Computed values

Formula & Space group & Theory & Result \\
\hline
NaCuSe & P4/nmm & PBEsol+D3(BJ) & unit cell volume 103.6 Å³; number of formula units Z 2 \\
ZrCuAl & R$\bar{3}$m & DFT (r2SCAN) & volume of the unit cell (hexagonal axes) 882.9 Å³; number of formula units Z 18 \\
Nb$_2$O$_2$I$_3$Br & P1 & r²SCAN+D3(BJ) & cell volume V 209.2 Å³; number of formula units Z 1 \\
Ru$_4$CoAl$_5$ & P4/mmm & DFT (r2SCAN) & unit cell volume (10 atoms) 129.1 Å³ \\
Zr$_4$RuAlC$_2$ & P$\bar{6}$m2 & PET-MAD-S 1.6 (machine-learned potential) & cell volume V (8 atoms) 132.3 Å³ \\
tantalum(III) nitride (TaN) & P6$_3$/mmc & DFT (r2SCAN) & unit cell volume (4 atoms) 42.60 Å³; volume per atom 10.65 Å³ \\
CaYCdTl & F$\bar{4}$3m & DFT (r2SCAN) & unit-cell volume 433.0 Å³; number of atoms in the cell 16 \\
Rb$_2$MgI$_3$Cl & Immm & r²SCAN+D3(BJ)-ATM & conventional cell volume 532.8 Å³; number of formula units Z 2 \\
MgCaNi$_2$P$_2$ & P$\bar{3}$m1 & r²SCAN+rVV10 & unit-cell volume 90.41 Å³; number of atoms in the cell 6 \\
Rb$_2$NaScBr$_6$ & Fm$\bar{3}$m & r²SCAN+rVV10 & unit cell volume 1287 Å³; number of atoms in the cell 40; volume per atom 32.18 Å³ \\
Sn$_4$S$_4$Te$_3$Se & P3m1 & PBEsol+D3 & unit cell volume 301.0 Å³; number of formula units Z 1 \\
Pt$_4$Pd & C2/m & DFT (PBEsol) & unit cell volume 149.2 Å³; number of atoms in the cell 10 \\
Mg2PN3 & Cmc21 & DFT (r2SCAN) & conventional cell volume (Z = 4) 258.7 Å³ \\
Ba$_2$Sr$_2$Ti$_2$Te$_7$Se & P1 & DFT (PBEsol) & unit cell volume 479.0 Å³; number of atoms in the cell 14; volume per atom 34.21 Å³ \\
CuNi3O5 & Cm & DFT (r2SCAN) & cell volume 522.7 Å³; number of formula units Z 6 \\
tungsten diboride (WB$_2$) & C2/m & DFT (PBEsol) & cell volume V (12 atoms) 108.7 Å³ \\